Simulation summary

Calculations on RbPaO3 in R-3m with r2SCAN meta-GGA yield a ρ of 5.92 g cm⁻³, an energy relative to competing phases of 215 meV atom⁻¹ and a cohesive energy (E$_{coh}$) of 6.24 eV/atom. Calculations on LiAuTe in P6$_{3}$mc (without spin polarization) with r2SCAN meta-GGA yield a ρ of 8.21 g cm⁻³, a cohesive energy (E$_{coh}$) of 2.99 eV/atom and a total density of states (TDOS) at E$_{F}$ of 0.01 per eV per atom. Calculations on K$_{2}$HgO$_{2}$ in I4/mmm with r2SCAN+rVV10, averaged at 300 K yield a mean hole effective mass m$_{h}$* of 4.22 m_e. With r2SCAN+U, we obtain for Ca$_{3}$MnO$_{4}$ in C2/m a ρ of 3.81 g cm⁻³ and an energy relative to competing phases of 20 meV atom⁻¹. With DFT (PBEsol), we obtain for Al2NP in R-3m a unit-cell edge length a of 3.137 Å, a unit-cell parameter c of 16.61 Å, a ρ of 3.481 g cm⁻³ and an average distance from each atom to its closest neighbor of 2.218 Å. With PW91, we obtain for calcite CaCO$_{3}$ (+0.8% isotropic strain within the (0001) plane) a strain energy per atom of 0.640 meV atom⁻¹ and a mean in-plane stress σ$_{∥}$ (positive = tensile) of 1.010 GPa. With DFT (PBEsol), we obtain for TiHg in P4/nmm a magnetization M of 0.00 μB per atom. With DFT (PBEsol), we obtain for a (11-20)-oriented film of Ta$_{2}$C (~8 Å thick) a unit-cell edge length a of 5.266 Å, a b-axis lattice constant of 5.361 Å, an average distance from each atom to its closest neighbor of 2.100 Å and a z$_{max}$ − z$_{min}$ of the atomic positions of 6.089 Å. With DFT (PBEsol), we obtain for PdPtZn2 in P4/mmm a formation energy from the elements of -0.58 eV/atom. With DFT (PBE), we obtain for NaPb$_{2}$Sn in P4/mmm a theoretical energy band gap of 0.00 eV. With r2SCAN+rVV10, from the Fermi surface, we obtain for Cu2AgAu7AlO2 in R3m a mean plasma frequency of 6.43 eV. With DFT (PBEsol), we obtain for ThNi8BeSi4 in I4/mcm a ρ of 8.22 g cm⁻³ and a total density of states (TDOS) at E$_{F}$ of 0.71 per eV per atom. With HSE06 hybrid DFT, we obtain for Na$_{2}$ZnSiS$_{4}$ in I-4 an average volume per atom of 22.5 Å³ per atom. With DFT (PBEsol), we obtain for CaZnGa in P6$_{3}$/mmc a ρ of 4.73 g cm⁻³ and a total density of states (TDOS) at E$_{F}$ of 0.40 per eV per atom. With PBEsol+DMFT at 600 K with a fixed double counting, paramagnetic, we obtain for NdMnNiGe$_{2}$ in I-4m2 (double counting: fixed, kelvin: 600) (remark: 4f levels left out; 4f moments left out) a DMFT-calculated electronic gap of the paramagnet of 0.0 eV, a maximum persistent local magnetic moment along one axis in the paramagnetic state (DMFT) of 3.1 μB and a maximum instantaneous local moment along a single axis (DMFT) of 3.37 μB. Calculations on Ta$_{3}$Mo$_{2}$C$_{4}$ in P-3m1 (without spin polarization) with r2SCAN meta-GGA yield a ρ of 12.43 g cm⁻³, a cohesive energy (E$_{coh}$) of 7.76 eV/atom and a total density of states (TDOS) at E$_{F}$ of 0.423 per eV per atom. Calculations on CuPN$_{2}$ in R-3m with r2SCAN meta-GGA yield a ρ of 5.69 g cm⁻³, an energy relative to competing phases of 163 meV atom⁻¹ and a cohesive energy (E$_{coh}$) of 4.33 eV/atom. With r2SCAN meta-GGA, we obtain for CsNaZrO3 in I4mm an electronic dielectric constant of 3.51, a frequency of the lowest-lying optic mode at the zone centre of 91 cm⁻¹, a highest phonon frequency at Γ with the non-analytical term correction of 763 cm⁻¹, a mean polar phonon frequency of 189 cm⁻¹ and an ε$_{ionic}$ of 8.3. Calculations on HfNb$_{3}$C$_{4}$ in Pm-3m with PET-OMAD-S (machine-learned potential) yield a transverse wave speed c$_{T}$ in a polycrystalline solid of 4.049 km/s and a Debye temperature derived from elastic moduli of 597.1 K. With r2SCAN+U, we obtain for Bi2CoMnO6 in R3 a ρ of 8.65 g cm⁻³ and an energy relative to competing phases of 20 meV atom⁻¹. With r2SCAN meta-GGA, we obtain for ordered Zr$_{0.5}$Hf$_{0.5}$C in P4/mmm a ρλ figure of merit for basal-plane transport of 33.20 10⁻¹⁶ Ω m², a ρ$_{0λ}$ along c of 29.89 10⁻¹⁶ Ω m², a Poisson's ratio (Hill) of 0.195, a longitudinal sound velocity v$_{l}$ (polycrystalline) of 7.101 km/s, a transverse wave speed c$_{T}$ in a polycrystalline solid of 4.373 km/s and a Debye temperature derived from elastic moduli of 614.4 K. With r2SCAN meta-GGA, we obtain for PdBe$_{3}$ in I4/mmm an average volume per atom of 9.9 Å³ per atom. With r2SCAN+rVV10, we obtain for Cs$_{2}$Rb$_{3}$K$_{4}$As$_{3}$ in P-3m1 a ρ of 3.57 g cm⁻³ and a cohesive energy (E$_{coh}$) of 1.87 eV/atom. Calculations on Ca2TeSe in R-3m with HSE06 hybrid DFT yield a theoretical direct gap E$_{g}$^dir of 3.31 eV.